DFT results

At the DFT (PBEsol) level, LuRh7 in Fm-3m shows a magnetic moment of 0.00 μB per formula unit.